First-principles data

At the r2SCAN meta-GGA level, the (11-2) surface of Y5Ge2O12 in C2/m (ending in O over GeO4, O and 5 Y) shows a specific surface energy of 0.88 J/m2.

According to r2SCAN meta-GGA, a (0001)-oriented surface of hexagonal ZnSc4N3 in #194 has a specific surface energy of 1.32 J/m2.

According to r2SCAN meta-GGA, the (211) surface of Ti5Ni8Al3 in Pm-3m (no spin) has a specific surface energy of 2.11 J/m2.

At the r2SCAN meta-GGA level, a (11-20)-oriented surface of hexagonal CsPt in #194 shows a specific surface energy of 0.34 J/m2.